First-principles data

Formula, Space group, System, Functional, Remark, Result
As2 Mn2 Zn1, P-3m1, -, revTPSS, in its own antiferromagnetic order, magnetic moment per atom 0.00 μ_B/atom
Pnma YF3 (010)/F-43m YNiBi (110), -, -, r2SCAN+rVV10, -, work of separation per unit area 0.73 J/m^2; minimum distance across the interface d_min 2.29 angstrom; interface dipole -0.07 eV
AuIn3P2Te2, P-4m2, -, DFT-PBEsol, without LO-TO splitting, top zone-centre optical mode 296 cm^-1
Ca2 H3 I1, P-3m1, -, DFT-r2SCAN, -, energy separation between the two highest valence bands 2.30 eV
Cr1 Ir1 Mn1 Ti1, F-43m, -, DFT-r2SCAN, -, C_abs/V of a small sphere in water (400–700 nm) 9.7 μm²/μm³; C_abs/V of a small sphere in water (700–1350 nm) 2.6 μm²/μm³
Na14Cd2O9, P-3, "Mg on Na's site, site 6g at 0.04 0.36 0.09, in the growth that favours it most", r2SCAN with HSE06 band edges, -, "defect formation energy ΔH_D,q (q = +1, E_F = E_V) -1.31 eV; defect formation energy ΔH_D,q (q = 0, E_F = E_V) 1.48 eV"
Ga1 Ge1 Ir2 La1, P4/nmm, -, DFT-r2SCAN, -, electric field gradient (EFG) V_zz at lanthanum nuclei 3.86 ×10²¹ V/m²; electric field gradient asymmetry η at the lanthanum nucleus 0.00; La quadrupolar coupling constant C_Q (absolute value) 19.2 MHz; highest NQR transition frequency for La 4.12 MHz; electric field gradient (EFG) V_zz at gallium nuclei -2.94 ×10²¹ V/m²; electric field gradient asymmetry η at the gallium nucleus 0.00
B6 Ba2 Eu1 O12, R-3, -, DFT-HSE06, -, calculated min. direct gap 2.21 eV
zirconium monobromide (ZrBr), R-3m, -, r2SCAN+SOC, "The undoped crystal's own electrons and holes change the coefficient by 10 μV/K or more up to 10²⁰ per cm³ at 300 K, up to 10²⁰ at 600 K and up to 10²⁰ at 900 K, and the second set's often at heavier doping and lower temperature too. Those values, of which some even have their sign reversed, hang on the gap, and on giving electrons and holes the same relaxation time. r2SCAN usually makes a gap too narrow. HSE06 gives these bands a gap of 0.13 eV", "Seebeck coefficient S (undoped, DOS scattering, 300 K) 127 μV/K; Seebeck coefficient S (undoped, DOS scattering, 600 K) 100 μV/K; Seebeck coefficient S (undoped, DOS scattering, 900 K) 86 μV/K"
B1 Mo1 Ru1, Pnma, -, DFT-r2SCAN, -, molybdenum 4d occupation number per atom 5.1; centre of gravity of the occupied Mo 4d states with respect to the Fermi energy -3.09 eV; ruthenium 4d occupation number per atom 7.1; centre of gravity of the occupied Ru 4d states with respect to the Fermi energy -3.52 eV; boron 2p occupation number per atom 2.4; centre of gravity of the occupied B 2p states with respect to the Fermi energy -4.32 eV
Ag1 Br7 K2, I4/mmm, -, LAK, -, effective mass of electrons 0.22 mₑ
Rh5Ni, P4/mmm, -, DFT-r2SCAN, without LO-TO splitting, top zone-centre optical mode 256 cm^-1